DFT results

According to SevenNet-l3i5 (machine-learned potential), AgRh5Se8 [F-43m] has a bulk modulus B0 of 99 GPa.

At the DFT-PBEsol level, HfCo2NiGe2 [P-4m2] shows a ρ of 10.03 g/cm3, an average nearest-neighbour interatomic distance of 2.433 Å, an a of 3.581 Å, a unit-cell edge length c of 6.460 Å and a Co-site bond length averaged over the 9 nearest neighbours of 2.554 Å.